DFT results

Within hybrid DFT (HSE06), Al on Ti's site next to interstitial H in rutile TiO2 (P42/mnm) (remark: sensitive to the host's soft mode; shallow levels aren't counted) is found to have a highest stable charge of 1 e and a lowest stable charge of -1 e.